Computed values

The (20-21) surface of ScMgSbTe (P63mc) was studied in r2SCAN+rVV10, where its surface energy equals 0.8 J/m^2.
Within DFT-r2SCAN, the (0001) face of magnesium palladium silicide (MgPdSi) (P6₃/mmc) is found to have a surface energy of 0.8 J/m^2.
Within DFT-r2SCAN, the (101) surface of Mg3SeS2 (Cc) is found to have a surface energy of 0.6 J/m^2.
Within r2SCAN+rVV10, the (104) face of Y-Mg-Zn compound Y₄Mg₃Zn (P4/mmm) is found to have a surface energy of 1.1 J/m^2.
The (100) face of La-Zn-Ga compound La₆ZnGa₅ (Immm) (slab thickness = 7.9 Å) was studied in PET-MAD-S 1.6 (machine-learned potential), where its surface energy equals 0.9 J/m^2.
Within DFT-r2SCAN, the (11-20) face of La-Zn-Al compound La₂Zn₁₂Al₅ (R-3m) is found to have a surface energy of 0.9 J/m^2.
Within DFT-r2SCAN, the (111) face of lanthanum niobium oxide (LaNb₂O₆) (Pmma) (remark: perhaps lowered by a distortion) is found to have a surface energy of 1.0 J/m^2.
Within DFT-r2SCAN, the (010) face of niobium vanadium silicide (Nb₄V₂Si₅) (Ibam) is found to have a surface energy of 2.1 J/m^2.
Within DFT-r2SCAN, the (101) face of hafnium silicide (Hf₃Si) (I4/mmm) (terminated by a half layer of Si, with Hf beneath) is found to have a surface energy of 1.8 J/m^2.
The (011) face of cesium potassium indium antimonide (CsKIn₂Sb₈) (Pmn2₁) was studied in r2SCAN+rVV10 (remark: may be polar), where its surface energy equals 0.5 J/m^2.
The (001) face of α-magnesium sesquicarbide (slab thickness = 7.4 Å) was studied in DFT-HSE06, where its surface energy equals 1.1 J/m^2.
Within DFT-r2SCAN, the (21-30) face of K₃Sb (potassium antimonide) (P6₃/mmc) is found to have a surface energy of 0.3 J/m^2.
The (40-1) face of Bi₃Te₂Se₂ (C2/m) was studied in r2SCAN+rVV10, where its surface energy equals 0.3 J/m^2.
The (12-32) face of yttrium scandium carbide (YSc₃C₃) (R3c) was studied in DFT-r2SCAN (remark: may be polar), where its surface energy equals 1.8 J/m^2.
Within DFT-r2SCAN, the (11-28) face of scandium bismuth telluride (Sc₂BiTe) (P6₃/mmc) is found to have a surface energy of 0.8 J/m^2.
Within r2SCAN+U, the (010) face of NiTeO₄ (P2₁/c) is found to have a surface energy of 1.2 J/m^2.